YSc3C2Se2 [P3m1] by r²SCAN => yttrium 4d density of states at the Fermi energy per eV per yttrium atom 0.051, scandium 3d density of states at the Fermi energy per eV per scandium atom 0.045, carbon 2p density of states at the Fermi energy per eV per carbon atom 0.017, selenium 4p density of states at the Fermi energy per eV per selenium atom 0.024
Sr2GaSnTe5 [Cmc21] by r2SCAN+rVV10 => tellurium 5p density of states at the Fermi energy per eV per tellurium atom 0.39
Ni5Pt7 [Pmmm] by r²SCAN => nickel 3d density of states at the Fermi energy per eV per nickel atom 1.06, platinum 5d density of states at the Fermi energy per eV per platinum atom 0.83
SrZn2 [P63/mmc] by r²SCAN => strontium 4d density of states at the Fermi energy per eV per strontium atom 0.74, zinc 3d density of states at the Fermi energy per eV per zinc atom 0.007